[r²SCAN+rVV10] CuZn (110) bonded to PbWO4 (101): metal–substrate distance = 2.31 Å
[r²SCAN+rVV10] Mo (110) bonded to ZnO (11−20): metal–substrate distance = 1.33 Å
[r²SCAN+rVV10] Ru (0001) bonded to KCl (001): metal–substrate distance = 2.67 Å
[r²SCAN+rVV10] Ni(111) on W2C(101) (ζ-Fe2N structure): metal–substrate distance = 1.64 Å
[r²SCAN+rVV10] Co (0001) bonded to KMgF3 (110): metal–substrate distance = 2.11 Å
[r²SCAN+rVV10] Ir (111) bonded to LaScO3 (001): metal–substrate distance = 2.03 Å
[r²SCAN+rVV10] Ni (001) bonded to Hf-terminated SrHfO3 (101): metal–substrate distance = 2.02 Å
[r²SCAN+rVV10] Cr (110) bonded to AlF3 (10−10): metal–substrate distance = 1.79 Å
[r²SCAN+rVV10] Tl (0001) bonded to rutile-type TiO2 (101): metal–substrate distance = 2.42 Å
[r²SCAN+rVV10] TaN (100)/1L ZrSe2 contact: interlayer spacing at the contact = 2.66 Å, work function Φ of the contact = 3.15 eV, vacuum-level shift ΔE_vac upon sheet adsorption = 1.84 eV
[r²SCAN+rVV10] Mo(110) on KBr(110) (rock salt structure): metal–substrate distance = 2.42 Å
[r²SCAN+rVV10] Be (0001) bonded to KCl (110): metal–substrate distance = 2.72 Å